Computed values

orthorhombic Pd₆Ba₅ (Cmmm) by r²SCAN => E_above_hull 38 meV per atom, cohesive energy Ec 3.73 eV per atom, DOS at the Fermi level 0.17 per eV per atom, unrenormalised electronic heat capacity coefficient 4.4 mJ/(mol K²), density ρ 6.83 g/cc
tetragonal Cu₃Y₄O₄S₄ (I4̄2m) by r²SCAN => E_above_hull 64 meV per atom, cohesive energy Ec 5.79 eV per atom, DOS at the Fermi level 0.40 per eV per atom, unrenormalised electronic heat capacity coefficient 14.1 mJ/(mol K²), density ρ 5.15 g/cc
trigonal Sc₂CH₂ (P3̄m1) by r²SCAN => E_above_hull 0.0 meV per atom, cohesive energy Ec 4.81 eV per atom, DOS at the Fermi level 0.10 per eV per atom, unrenormalised electronic heat capacity coefficient 1.20 mJ/(mol K²), density ρ 3.20 g/cc
orthorhombic CoGe₃ (Cmce) by r²SCAN => E_above_hull 140 meV per atom, cohesive energy Ec 4.00 eV per atom, DOS at the Fermi level 0.39 per eV per atom, unrenormalised electronic heat capacity coefficient 3.68 mJ/(mol K²), density ρ 7.41 g/cc
orthorhombic PdNiY (Imma) by r²SCAN => E_above_hull 92 meV per atom, cohesive energy Ec 4.88 eV per atom, DOS at the Fermi level 0.46 per eV per atom, unrenormalised electronic heat capacity coefficient 3.27 mJ/(mol K²), density ρ 8.32 g/cc
KEuCu2Te4 (P4mm) by r2SCAN+rVV10 => E_above_hull 23 meV per atom, cohesive energy Ec 3.49 eV per atom, DOS at the Fermi level 0.48 per eV per atom, unrenormalised electronic heat capacity coefficient 9.12 mJ/(mol K²), density ρ 6.41 g/cc, formation energy E_f calculated with spin–orbit coupling (SOC) -0.789 eV per atom
tetragonal Cu₄IrY₅ (P4/mmm) by r²SCAN => E_above_hull 46 meV per atom, cohesive energy Ec 4.68 eV per atom, DOS at the Fermi level 0.67 per eV per atom, unrenormalised electronic heat capacity coefficient 15.8 mJ/(mol K²), density ρ 7.16 g/cc, formation energy E_f calculated with spin–orbit coupling (SOC) -0.348 eV per atom
orthorhombic InCaBa₂Te₅ (Cmc2₁) by r2SCAN+rVV10 => E_above_hull 84 meV per atom, cohesive energy Ec 3.85 eV per atom, DOS at the Fermi level 0.53 per eV per atom, unrenormalised electronic heat capacity coefficient 11.16 mJ/(mol K²), density ρ 5.43 g/cc, formation energy E_f calculated with spin–orbit coupling (SOC) -1.434 eV per atom
tetragonal Au₈Si (I4/mmm) by r²SCAN => E_above_hull 116 meV per atom, cohesive energy Ec 3.46 eV per atom, DOS at the Fermi level 0.33 per eV per atom, unrenormalised electronic heat capacity coefficient 6.93 mJ/(mol K²), density ρ 17.13 g/cc, formation energy E_f calculated with spin–orbit coupling (SOC) 0.102 eV per atom
Y2Rh5Zn2In (P4/mbm) by r²SCAN => E_above_hull 34 meV per atom, cohesive energy Ec 4.74 eV per atom, DOS at the Fermi level 0.56 per eV per atom, unrenormalised electronic heat capacity coefficient 13.2 mJ/(mol K²), density ρ 9.25 g/cc
monoclinic GaPt₂Ca₂Ge₃ (Cm) by r²SCAN => E_above_hull 54 meV per atom, cohesive energy Ec 4.51 eV per atom, DOS at the Fermi level 0.34 per eV per atom, unrenormalised electronic heat capacity coefficient 6.48 mJ/(mol K²), density ρ 8.28 g/cc, formation energy E_f calculated with spin–orbit coupling (SOC) -0.750 eV per atom
orthorhombic ZnNi₃La₄ (Pmm2) by r²SCAN => E_above_hull 21 meV per atom, cohesive energy Ec 4.16 eV per atom, DOS at the Fermi level 0.90 per eV per atom, unrenormalised electronic heat capacity coefficient 16.88 mJ/(mol K²), density ρ 6.90 g/cc